Calculated properties

compound, space group, case, theory, remark, result
"glassy O-In (40 at.% In, balance O)", -, Se on the In site (Se_In), DFT-HSE06, this method failed its lab check; a learned potential made the glass, standard deviation over sites of the +3/+2 transition level above the valence band edge 0.32 eV; standard deviation over sites of the +2/+1 transition level above the valence band edge 0.24 eV; standard deviation over sites of the +3/+1 transition level above the valence band edge 0.22 eV
Ag2GaAlSe4, I-4, -, "PBEsol, with HSE06's band energies", -, "acoustic-mode share of the resistance to electron transport, to the nearest 5 percent 0.00 %; electron momentum relaxation time 70 fs; mobility of electrons along the most favourable axis, calculated with full matrix elements 820 cm²/(V s); abs(S) at n_e = 10¹⁸ cm⁻³ (same model) 230 μV K⁻¹; DOS effective mass m*_d of electrons with HSE06 band energies 0.15 m_e; in-plane (basal) mobility of electrons in a uniaxial crystal 760 cm²/(V s)"
nitratine (NaNO3), R-3c, -, r²SCAN+rVV10, -, magnetic moment 0.00 μB/atom
tetragonal Ag1 Te2 Y1, P4̄2₁m, F on the Te site (F_Te), r²SCAN+rVV10 with HSE06 band edges, further charges may be stable, (+1/−1) transition level above the valence band 1.20 eV; (+1/−1) transition level below the conduction band 0.25 eV
triclinic Au2 Hf1 Pd4, P1, -, DFT-r2SCAN, -, Hf-5d N(E_F) per eV per Hf atom 0.43; Pd-4d N(E_F) per eV per Pd atom 0.19; Au-5d N(E_F) per eV per Au atom 0.075
CaRh2Sn2, I4/mmm, -, DFT-r2SCAN, -, DOS at E_F with SOC 0.34 per eV per atom
monoclinic Br5 Cu1 K1 Pu1, C2/c, -, r²SCAN+U, -, magnetic moment on the copper atom -0.03 μB; magnetic moment on the plutonium atom 4.84 μB
orthorhombic Br7 Ce2 Na2, Imm2, -, r²SCAN+U, -, VB effective density of states at 300 K 1.5e+21 per cm³; energy offset ΔE to the next same-spin valence band 1.05 eV
orthorhombic B1 Fe1 Pt1, Cmcm, -, DFT-r2SCAN, -, modulus of rigidity 76 GPa; Young modulus 205 GPa
SrSi8, R-3m, -, DFT-r2SCAN, -, bulk modulus B_0 81 GPa
orthorhombic Cu6 Pd5 Pt1, Cmmm, -, DFT-r2SCAN, -, modulus of rigidity 50.1 GPa; Young modulus 138 GPa; Poisson ratio 0.37; density 11.6 g/cm^3; hydrostatic bulk modulus 180 GPa; universal anisotropy index A^U 4.8
La3Sb2S, Immm, -, r²SCAN+rVV10, -, shortest La–S bond length 3.06 Å; shortest La–Sb bond length 3.18 Å
tetragonal Ca5 Ge1 Zn4, P4/mmm, -, DFT-r2SCAN, -, Ca-3d N(E_F) per eV per Ca atom 0.55; Zn-3d N(E_F) per eV per Zn atom 0.006; Ge-4s N(E_F) per eV per Ge atom 0.031; Ge-4p N(E_F) per eV per Ge atom 0.53
rhombohedral Br2 H1 La1, R3m, in the unit cell of LaHCl₂, HSE06+D3, -, computed minimum direct band gap 4.742 eV
rhombohedral potassium magnesium carbonate, R3̄m, -, HSE06+D3, -, G_iso 29.2 GPa; isotropic modulus of elasticity E 76.4 GPa; orientation-averaged Poisson's ratio 0.310; elastic constant C11 187 GPa; elastic constant C12 58.2 GPa; elastic constant C13 32.5 GPa
CaSn2, Cmmm, -, DFT-r2SCAN, -, "plasma frequency 5.54 eV; v_F,rms 9.41 ×10⁵ m/s; ρλ 16.1 ×10⁻¹⁶ Ω m²; plasma frequency along the direction where it is lowest 4.59 eV; maximum plasma frequency 6.60 eV; ρλ product along the best axis 11.8 ×10⁻¹⁶ Ω m²"
orthorhombic Bi1 Br1 Cd1 Se2, Pnma, T/K = 300, r²SCAN+rVV10, -, phonon frequency below which 50% of the heat is carried 26 cm-1; phonon frequency below which 90% of the heat is carried 92 cm-1
monolayer GeS on In(101), -, -, r²SCAN+rVV10, -, energy per unit area to separate the interface into unrelaxed slabs 0.490 J/m^2; vertical distance between the monolayer and the surface 3.059 Å; work function Φ of the contact 3.949 eV; vacuum level change (sheet-covered minus bare surface) 0.187 eV
cubic Fe1 Gd3 In1, Pm3̄m, -, PBEsol+U, doubtful, atomic volume 26.2 A^3/atom
triclinic Ag1 Cr1 F4 O1, P1̄, -, DFT-r2SCAN, -, Curie temperature 429 K; MFA critical temperature T_c 897 K; Θ_CW 897 K
triclinic C₈H₁₁CdN₉O₁₀, P1̄, -, r²SCAN+rVV10, -, average net Bader charge per Cd atom 1.40 e; average net Bader charge per C atom 0.88 e; average net Bader charge per O atom -0.82 e; average net Bader charge per N atom -0.57 e; average net Bader charge per H atom 0.45 e
MgZn7O8, P3m1, electrons, HSE06 + spin-orbit coupling, -, Seebeck coefficient S at T = 900 K and doping concentration 1e+18 cm⁻³ -470 μV K⁻¹; Seebeck coefficient S at T = 900 K and doping concentration 1e+19 cm⁻³ -275 μV K⁻¹; Seebeck coefficient S at T = 900 K and doping concentration 1e+20 cm⁻³ -109 μV K⁻¹
trigonal Ga1 Mn3 V2(101̄1) slab, P3̄m1, -, DFT-r2SCAN, -, γ_surf 1.89 J/m^2
Mg2SnSiAs4, I-4, "(001) surface, ending in half a plane of MgSn over 2 As, from the bulk band edges", r²SCAN+rVV10, -, surface ionisation energy 5.50 eV
hafnon (hafnium silicate), -, P-N pair (P_Si–N_O), DFT-HSE06, -, (+2/+1) double donor level above the valence band 0.97 eV; (+2/+1) double donor level below the conduction band 6.27 eV; (+1/0) donor level above the valence band 1.69 eV; (+1/0) donor level below the conduction band 5.55 eV; (0/−2) transition level above the valence band 6.19 eV; (0/−2) transition level below the conduction band 1.05 eV
tetragonal Mg30 Ni1 O32 Zn1, P4/mmm, -, r²SCAN+U, -, E above hull 4 meV per atom; density 3.81 g/cm^3
orthorhombic P1 Sc2, Pnma, -, DFT-r2SCAN, -, 3d orbital population per Sc atom (occupied states) 2.0; Sc 3d-band center vs. E_F (occupied states) -1.67 eV; 3p orbital population per P atom (occupied states) 4.0; P 3p-band center vs. E_F (occupied states) -3.73 eV
tetragonal In1 Li1 Pd2, I4/mmm, -, DFT-r2SCAN, -, Pd-4d N(E_F) per eV per Pd atom 0.12; In-5s N(E_F) per eV per In atom 0.063; In-5p N(E_F) per eV per In atom 0.43
K3In(AsO4)2, C2/m, -, r²SCAN shifted to the HSE06 gap, -, "E_onset (direct absorption, α = 1/μm) 5.23 eV; computed absorption onset relative to the band gap 0.60 eV; E_onset (direct absorption, α = 10/μm) 5.97 eV; absorption coefficient at 589 nm from direct transitions 0.00 per μm; ideal PCE at 0.5 μm absorber thickness (direct transitions only) 0.0 %"
Ni2Mn3O8, C2/m, at 600 K, r²SCAN+U, -, phonon thermal conductivity along the a axis 7.5 W m-1 K-1; lattice thermal conductivity along [010] 14 W m-1 K-1; κ_lat (c axis) 14 W m-1 K-1
PtCu6Zn, P4/mmm, -, MACE-MPA-0 (machine-learned potential), without LO-TO splitting, highest optical phonon frequency at Γ 221 cm-1
largely disordered Y3Nb on amorphous Al2O3, -, -, DFT-r2SCAN, a learned potential made the glass; this method failed its lab check, eWF 3.466 eV